hexagonal BaGe2 (space group P6/mmm) | r2SCAN | volume of the unit cell (Z = 1) 85.02 Å³
hexagonal MoPt3 (space group P6_3/mmc) | PET-OMat-S (machine-learned potential) | cell volume (Z = 2) 124.1 Å³ | volume per atom 15.52 Å³
monoclinic Bi2GaLi8O12Tl (space group P2) | r2SCAN | conventional cell volume 242.2 Å³ | number of atoms in the cell 24 | volume per atom 10.09 Å³
trigonal AgI6K2La (space group P-3m1) | vdW-DF3-opt1 | volume of the conventional unit cell (Z = 1) 415.2 Å³
monoclinic Cu2Si2Zn (space group C2/m) | PBEsol | unit-cell volume 143.6 Å³ | number of formula units Z 2
tetragonal CuLi2PS4 (space group I-42m) | MACE-MPA-0 (machine-learned potential) | unit cell volume (16 atoms) 301.4 Å³ | volume per atom 18.84 Å³
orthorhombic BaLiSe3Y (space group Cmcm) | MACE-MPA-0 (machine-learned potential) | unit cell volume 649.7 Å³ | number of atoms in the cell 24
cubic CdPdScZn (space group F-43m) | MACE-MPA-0 (machine-learned potential) | unit cell volume (16 atoms) 286.3 Å³
hexagonal CaGeRh3Si (space group P-6m2) | HSE06 | unit cell volume (6 atoms) 98.93 Å³
tetragonal Al2Ge8Sc11 (space group I4/mmm) | r2SCAN | unit-cell volume 1622 Å³ | number of formula units Z 4 | volume per atom 19.31 Å³
trigonal Au7Mn2 (space group P-31m) | SevenNet-l3i5 (machine-learned potential) (remark: not the ground state) | cell volume V (9 atoms) 152.3 Å³
SrAgAs (space group P63/mmc) | TM | unit cell volume 145.1 Å³ | number of formula units Z 2
triclinic CaGd15O48SiTi15 (space group P1) | r²SCAN+U | volume of the unit cell (80 atoms) 938.4 Å³
monoclinic InO4Ta (space group C2/m) | PBEsol | volume of the conventional unit cell (24 atoms) 341.4 Å³
orthorhombic N4NbTa2Zr (space group Pmm2) | r²SCAN+rVV10 | cell volume 86.96 Å³ | number of formula units Z 1
tetragonal GeHf2 (space group I4/mcm) | rev-vdW-DF2 | volume of the conventional unit cell 232.2 Å³ | number of formula units Z 4